DFT results

ordered GeTe0.5S0.5 in Pmc2_1 | r²SCAN+rVV10 | magnetic moment 0.0 μB per atom
zircon-type scandium orthovanadate, Mo_V defect | r²SCAN with HSE06 band edges (remark: further charges may be stable) | E_ZPL (hole capture, initial charge 0) 3.65 eV | E_rel (h⁺ capture at q = 0) 1.05 eV | mean phonon energy ħω for hole capture at q = 0 81 meV | lower-bound Huang-Rhys factor for capture of a hole by the defect with charge 0 12.9 | classical barrier for nonradiative hole capture in charge state 0 1.62 eV | PL band maximum ħω_max for radiative capture of a VBM hole in charge state 0 2.60 eV
lithium tetrathioantimonate (Li3SbS4) in Pmn2_1 | r2SCAN meta-GGA | electron effective mass along a 0.67 mₑ | electron effective mass along c 1.0 mₑ | electron mass parallel to the b-axis 5.8 mₑ
cubic double perovskite Sr2ZnMoO6, p-type conduction | r²SCAN+SOC | thermopower at 300 K for a doping level of 1e+18 cm⁻³ 732 μV/K | thermopower at 300 K for a doping level of 1e+19 cm⁻³ 534 μV/K | thermopower at 300 K for a doping level of 1e+20 cm⁻³ 336 μV/K | thermopower at 300 K for a doping level of 1e+21 cm⁻³ 142 μV/K
α-SrSiO3 in C2/c, O 1s core level | HSE06 hybrid DFT | binding energy with respect to the top of the valence band 527.29 eV
NiRh5Pt4 in P4/mmm | r2SCAN meta-GGA | plasma energy ħω_p 6.15 eV | Fermi velocity vF (rms) 3.94 ×10⁵ m/s | product of electrical resistivity ρ and carrier mean free path λ 5.70 ×10⁻¹⁶ Ω m² | lowest Drude plasma frequency 5.01 eV | highest plasma frequency ωp in any direction 6.65 eV | figure of merit ρλ along the optimal transport axis 4.77 ×10⁻¹⁶ Ω m²
TaVO5(101) slab in Pnma, terminated by O over 2 O and V, from the bulk band edges | r2SCAN meta-GGA | surface ionization potential (IP) 9.5 eV
Zr2Pt2AlBi in I-42d, (110) surface, 6.7 Å film | DFT (PBEsol) | surface energy 1.8 J m⁻²
Sn3As in Pmm2 | r²SCAN+rVV10 | plasma energy ħω_p 6.26 eV | Fermi velocity vF (rms) 10.0 ×10⁵ m/s | product of electrical resistivity ρ and carrier mean free path λ 13.6 ×10⁻¹⁶ Ω m² | lowest Drude plasma frequency 5.40 eV | highest plasma frequency ωp in any direction 6.83 eV | figure of merit ρλ along the optimal transport axis 12.3 ×10⁻¹⁶ Ω m²
Ba4YAsO8 in Cmmm | DFT (PBEsol) | bulk modulus B0 107 GPa
Ba(NH3)2(BH4)2 in Pnc2 | HSE06 hybrid DFT | calculated band-gap energy 7.0 eV
Cu5Ge in R32 | anisotropic Eliashberg theory in r²SCAN | anisotropic Eliashberg Tc (r2SCAN, with any spin-orbit correction) 0.0 K
La6Ir3Ga in P2_1/m | r2SCAN meta-GGA | average volume of lanthanum atoms by Bader partitioning 26.2 Å3 | average volume of iridium atoms by Bader partitioning 35.1 Å3 | average volume of gallium atoms by Bader partitioning 37.1 Å3
Th6Mn23 in Fm-3m | r2SCAN meta-GGA | magnetic moment 1.0 μB per atom
Ni2VSe4 in P-42m | r²SCAN+rVV10 | bulk modulus B0 27 GPa
NiAlS2 in I2_12_12_1 | r²SCAN+U and HSE06 | electronic dielectric constant 6.01 | phonon contribution to the static permittivity 1.79 | index of refraction 2.45 | Δn 0.129 | electronic zero-frequency reflectivity R(0) 0.177 | clamped-ion polarisability 11.0 Å³ per formula unit
LiFeF6 in P4_2nm | r²SCAN+U | saturation magnetization 0.38 T
CoCrCl6 in R-3 | SOGGA11 | magnetic moment 0.1 μB per atom
Zr3CBi in Cmcm | r2SCAN meta-GGA | formation enthalpy -0.7 eV/atom
Ba6As3N in R-3 | r²SCAN+rVV10 | Vzz(As) 3.51 ×10²¹ V/m² | asymmetry parameter of the electric field gradient at As 0.62 | As quadrupolar coupling constant CQ (absolute value) 26.4 MHz | highest As NQR frequency 14.0 MHz
MgCdPbZnSe4 in I-4 | B1WC | formation energy referenced to the I-42m phases of Mg2PbZnSe4 and Cd2PbZnSe4 0.502 meV per atom
Mg2RuIrSn4 in Amm2 | r2SCAN meta-GGA | calculated energy gap including spin-orbit interaction 0.00 eV
Sr3Fe3NbSi2O14 in P321 | r²SCAN+U | Vzz(Sr) -2.35 ×10²¹ V/m² | asymmetry parameter of the electric field gradient at Sr 0.71 | Sr quadrupolar coupling constant CQ (absolute value) 17.3 MHz | highest Sr NQR frequency 2.76 MHz | Vzz(Fe) -6.03 ×10²¹ V/m² | asymmetry parameter of the electric field gradient at Fe 0.03
CuAl3As2Se2 in P-4m2, Fe_Cu defect, in the growth that favours it most | r²SCAN with HSE06 band edges | formation energy at the VBM for charge state +1 -0.35 eV | formation energy at the VBM for charge state 0 0.91 eV
diindium pentatelluride (In2Te5) in I4/m, -4.5% biaxial strain in the (001) plane, other dimensions held | r2SCAN meta-GGA | frequency of the lowest Γ-point optical mode (negative values denote imaginary frequencies) 43.73 cm^-1 | mean electronic dielectric constant ε∞ 13.79 | n∞ (orientational average) 3.714
CaY2S4 in Pnma | r2SCAN meta-GGA | electron density-of-states effective mass 0.70 mₑ | CB effective density of states at 300 K 1.5e+19 per cm³ | energy difference between the first and second conduction bands 0.20 eV | hole effective mass mp* 1.1 mₑ | density of states effective mass of holes 1.6 mₑ | valence band effective density of states Nv at 300 K 5.2e+19 per cm³
Sr5Mg4 in C2/m | r2SCAN meta-GGA | stiffness coefficient c46 0.6 GPa
Sc3AlO6 in Ia-3 | r2SCAN meta-GGA | shear modulus μ 94 GPa | Young's modulus E 242 GPa
fcc cobalt metal | r2SCAN meta-GGA | one-dimensional rms displacement of Co atoms at 0 K 0.038 Å
CaBi2Se4 in R-3m | r²SCAN+rVV10 | formation enthalpy -1.0 eV/atom
FeCoPtNi(100) slab in I-4m2, 7.3 Å film | HSE06 hybrid DFT (remark: doubtful: it includes the strain energy of another functional's geometry) | surface energy 1.9 J m⁻²
CsTlTiCl6 in P312 | r²SCAN+rVV10 | shortest Ti–Cl bond length 2.35 Å | shortest Tl–Cl bond length 3.11 Å | shortest Cs–Cl bond length 3.40 Å